Crystal  Symmetry  Theory  Result
HfZrCuZn  F-43m  r2SCAN meta-GGA  magnitude of ms(Zr) with SOC 0.31 Bohr magnetons
YScCmSbO₇  Imma  r2SCAN meta-GGA  magnitude of the Cm spin magnetic moment with spin-orbit coupling 6.22 Bohr magnetons
Nb₁₄WFe  Cmmm  r2SCAN meta-GGA  magnitude of ms(Fe) with SOC 2.31 Bohr magnetons
CsLiCoI₄  P2₁/m  r²SCAN+U+rVV10  magnitude of ms(Co) with SOC 2.56 Bohr magnetons
Hg₂TaV₂S₆  P1̄  r²SCAN+rVV10  magnitude of ms(V) with SOC 1.45 Bohr magnetons; total spin magnetization with SOC 3.40 μB per formula unit
Ti₂CrIr₂AgAl₂  P4̄m2  r2SCAN meta-GGA  magnitude of ms(Ti) with SOC 0.28 Bohr magnetons; magnitude of ms(Cr) with SOC 1.94 Bohr magnetons; total spin magnetization with SOC 1.42 μB per formula unit
MnNi9Sb2  P4/mmm  r2SCAN meta-GGA  magnitude of ms(Mn) with SOC 3.67 Bohr magnetons; total spin magnetization with SOC 6.28 μB per formula unit
LaAmBr₄  C2/c  r²SCAN+rVV10  magnitude of ms(Am) with SOC 6.51 Bohr magnetons